DFT results

According to Stillinger-Weber (force field), Cd4Se3Te (Pmm2) has a cell volume of 233.3 Å³ and a number of formula units Z of 1. At the r2SCAN level, Ag2GeTeO6 (R3) shows a conventional cell volume (hexagonal axes, Z = 3) of 386.1 Å³. At the r²SCAN+rVV10 level, rhombohedral HfNF (R-3m) shows a unit cell volume (hexagonal axes, 18 atoms) of 205.4 Å³. At the r2SCAN level, cubic RuSn (Pm-3m) shows a unit cell volume (Z = 1) of 33.02 Å³ and a volume per atom of 16.51 Å³. According to HSE06, trigonal Ti2W4CN5 (P3m1) has a unit-cell volume (12 atoms) of 119.4 Å³. According to PET-MAD-S 1.6+D3(BJ) (machine-learned potential), Na2O (Fm-3m) has a cell volume V of 160.8 Å³ and a number of atoms in the cell of 12. At the PBEsol level, orthorhombic Pb2HgSeTe2 (Imm2) shows a unit-cell volume of 354.0 Å³ and a number of atoms in the cell of 12. At the rev-vdW-DF2 level, rhombohedral WS2 shows a unit cell volume (hexagonal axes) of 162.1 Å³ and a number of atoms in the cell of 9.